Simulation summary

Calculations on orthorhombic CsCuS (space group Cmcm, #63) with HSE06 hybrid DFT yield a cell volume V of 416.5 Å³ and a number of atoms in the cell of 12. Calculations on orthorhombic Mg14CoMnO16 (space group Pmmm, #47) with r2SCAN+U yield a conventional cell volume of 302.1 Å³ and a number of formula units Z of 1. With r2SCAN+D3(BJ), we obtain for zinc-blende GeC (space group F-43m) a unit cell volume (Z = 4) of 94.94 Å³. With r2SCAN meta-GGA, we obtain for tetragonal IrCuAl3 (space group I4mm, #107) a volume of the unit cell of 138.7 Å³ and a number of formula units Z of 2. With GFN1-xTB (tight binding), we obtain for rhombohedral HfTi6C7 (space group R-3m, #166) a unit-cell volume (hexagonal axes) of 423.3 Å³, a number of formula units Z of 3 and a volume per atom of 10.08 Å³. Calculations on MgLaScIn (space group F-43m) with PET-OMAD-S (machine-learned potential) yield a unit cell volume (16 atoms) of 410.1 Å³ and a volume per atom of 25.63 Å³. With DFT (PBEsol), we obtain for In3GaSbAs3 (space group Pm) a conventional cell volume of 220.9 Å³ and a number of formula units Z of 1. With DFT (PBEsol), we obtain for Cs2LiInCl6 (space group P4/mmm) a unit cell volume of 278.9 Å³, a number of formula units Z of 1 and a volume per atom of 27.89 Å³. With r2SCAN meta-GGA, we obtain for rhombohedral Ce2SeS (space group R-3m, #166) a cell volume V (hexagonal axes) of 311.6 Å³ and a number of formula units Z of 3. Calculations on orthorhombic CaSe2 (space group Pna21, #33) with SevenNet-0 (machine-learned potential) yield a volume of the conventional unit cell of 316.5 Å³, a number of formula units Z of 4 and a volume per atom of 26.38 Å³. Calculations on orthorhombic CaLaGaGe (space group Amm2, #38) with PET-OMat-S (machine-learned potential) yield a cell volume (Z = 2) of 214.3 Å³. Calculations on trigonal Mg2CdP2 (space group P3m1, #156) with PET-OMAD-S (machine-learned potential) yield a unit-cell volume of 97.80 Å³ and a number of atoms in the cell of 5. With PET-OMat-S (machine-learned potential), we obtain for monoclinic HfTiNiSi3 (space group Pm, #6) a volume of the conventional unit cell (6 atoms) of 89.72 Å³. With N12, we obtain for monoclinic Hf2NiS4 (space group Cm, #8) a unit cell volume of 253.4 Å³, a number of atoms in the cell of 14 and a volume per atom of 18.10 Å³. Calculations on cubic ordered Al0.25In0.75N (space group P-43m, #215) with r2SCAN+D3(BJ) yield a unit cell volume of 112.1 Å³ and a number of atoms in the cell of 8. With DFT (PBEsol), we obtain for tetragonal MnCuO2 (space group I4122, #98) a unit-cell volume of 175.1 Å³ and a number of atoms in the cell of 16.